DFT results

Compound; Space group; Case; lab value; Method; Result
MnIr₂Al₈; Immm, #71; -; -; DFT (r2SCAN); largest spin magnetic moment in an atom-centered sphere 2.58 μ_B
Ta₅Cu; Cmmm, #65; -; -; DFT (r2SCAN); lowest zone-centre optic mode frequency (negative when imaginary) 88.64 1/cm
Pd₂PtAs; Cmcm, #63; -; -; DFT (r2SCAN); "per-atom electron population of the occupied As(4p) states 3.4; occupied As 4p band center relative to the Fermi level -5.55 eV"
Rh₈Ge; I4/mmm, #139; biaxial ε_∥ = -1.5%, (110) plane; -; hybrid DFT (HSE06); theoretical electronic band gap 0.00 eV
Fe₃Zn; Cmmm, #65; -; -; the RPA on formation and cohesion (on r²SCAN's orbitals); "cohesive energy in the random-phase approximation 3.47 eV/atom; random-phase-approximation (RPA) formation energy -0.03 eV/atom"
defect chalcopyrite HgIn₂Te₄; -; -; HgIn2Te4 (defect stannite, I-42m): bulk modulus 29.9 GPa (single crystal, 77 K, ultrasonic); r²SCAN+rVV10; "band-gap shift per unit pressure 29.1 meV/GPa; theoretical dE_g/d ln V -0.85 eV; theoretical logarithmic volume derivative of the minimum direct bandgap -0.85 eV; modulus of hydrostatic compression 29.1 GPa"
LiRh₂Bi; Fm3̄m, #225; (111) surface; -; DFT (r2SCAN); surface energy per unit area 1.04 J/m^2
LiSrAs; Pnma; (010) surface, 9.0 Å film; -; hybrid DFT (HSE06); valence band maximum below the vacuum level 3.37 eV